crystal; space group; theory; remark; result
cubic BaSrY4O8; F-43m, no. 216; DFT-LDA; -; "unit cell volume 915.4 Å³; number of formula units Z 4"
rhombohedral NaLiNb2O6; R3m, no. 160; MACE-MPA-0 (machine-learned potential); -; "unit cell volume (hexagonal axes) 393.2 Å³; number of atoms in the cell 30"
rhombohedral HgTlAs3O6; R3, no. 146; MACE-MPA-0 (machine-learned potential); -; unit cell volume (hexagonal axes, 33 atoms) 683.4 Å³
CaTaNO2; I4/mcm; mBEEF; -; unit cell volume (Z = 4) 244.3 Å³
trigonal ZrGe2O6; P-31m, no. 162; rigid-ion Morse (force field); -; "unit cell volume 94.02 Å³; number of atoms in the cell 9; volume per atom 10.45 Å³"
tetragonal ZnMn2O4F2; P42/mnm, no. 136; DFT (PBE); -; unit cell volume (18 atoms) 185.4 Å³
trigonal CaIn2P2; P-3m1, no. 164; DFT (r2SCAN); -; "unit cell volume (Z = 1) 126.1 Å³; volume per atom 25.22 Å³"
Pt2ZnSi; P21/m; DFT (PBEsol); -; "unit cell volume (Z = 2) 122.6 Å³; volume per atom 15.33 Å³"
trigonal Mg5ZnO6; P-3m1, no. 164; PET-MAD-S 1.6+D3(BJ) (machine-learned potential); -; unit cell volume (Z = 1) 110.8 Å³
monoclinic La4SeS4; C2/m, no. 12; DFT (PBEsol); -; unit cell volume (Z = 2) 512.3 Å³
tetragonal Na2LiTaS4; P-42m, no. 111; DFT (r2SCAN); -; "unit cell volume 288.7 Å³; number of atoms in the cell 8"
monoclinic SeO2; Cc, no. 9; r2SCAN+rVV10; -; "unit cell volume (24 atoms) 371.0 Å³; volume per atom 15.46 Å³"
rock-salt ZrN; -; TPSS; -; "unit cell volume 96.82 Å³; number of atoms in the cell 8; volume per atom 12.10 Å³"
rhombohedral TmMgPd2H3; R-3m, no. 166; DFT (r2SCAN); -; unit cell volume (hexagonal axes, 21 atoms) 240.9 Å³
tetragonal Ti4VAl3; I4/mmm, no. 139; DFT (PBEsol); -; "unit cell volume 247.3 Å³; number of formula units Z 2"
tetragonal VNi4S4; I-42m, no. 121; PET-OMat-S (machine-learned potential); -; "unit cell volume 275.3 Å³; number of formula units Z 2"
hexagonal SiSe2; P63/mmc, no. 194; r2SCAN+D3(BJ); doubtful: it relaxed to a cell whose proportions differ from the given one's by over 8%; unit cell volume (Z = 2) 125.6 Å³
hexagonal Hf6GeBi2; P-6, no. 174; PET-MAD-S 1.6 (machine-learned potential); -; unit cell volume (Z = 1) 198.4 Å³
hexagonal Pd2CuIn; P-6m2, no. 187; PW91; -; "unit cell volume (4 atoms) 73.85 Å³; volume per atom 18.46 Å³"
OsIrB2; P-6m2; DFT (r2SCAN); -; "unit cell volume (4 atoms) 41.96 Å³; volume per atom 10.49 Å³"
Mo2Ru3Ni; P-6m2; hybrid DFT (HSE06); -; "unit cell volume 83.12 Å³; number of formula units Z 1; volume per atom 13.85 Å³"
rhombohedral Sc2SBr2; R-3m, no. 166; r2SCAN+D4; -; "unit cell volume (hexagonal axes) 342.6 Å³; number of atoms in the cell 15"
LaNbS4; C2/c; hybrid DFT (HSE06); -; unit cell volume (Z = 4) 561.4 Å³
rhombohedral CdZnW2O6; R3, no. 146; DFT (PBEsol); -; "unit cell volume (hexagonal axes) 350.6 Å³; number of atoms in the cell 30"
tetragonal ThSi2; I41/amd, no. 141; DFT (r2SCAN); -; "unit cell volume 246.4 Å³; number of formula units Z 4"
CaZrPI; R3m; MACE-MPA-0 (machine-learned potential); -; "unit cell volume (hexagonal axes) 302.2 Å³; number of formula units Z 3; volume per atom 25.18 Å³"
tetragonal Ti2TaFe; P4/mmm, no. 123; DFT (r2SCAN); -; "unit cell volume 60.56 Å³; number of atoms in the cell 4"
tetragonal Ca2GeSiN4; I-4, no. 82; MACE-MPA-0+D3(BJ) (machine-learned potential); -; "unit cell volume 199.6 Å³; number of formula units Z 2"
SrCuSb; F-43m; DFT (r2SCAN); -; "unit cell volume 310.8 Å³; number of atoms in the cell 12"
BaMg4Ga2Al; P4/mmm; DFT (r2SCAN); -; unit cell volume (8 atoms) 200.5 Å³
tetragonal UFeNiSi2; P4/nmm, no. 129; DFT (r2SCAN); -; "unit cell volume 147.1 Å³; number of atoms in the cell 10; volume per atom 14.71 Å³"
tetragonal SnWO4; I41/a, no. 88; DFT (r2SCAN); -; "unit cell volume 345.4 Å³; number of formula units Z 4"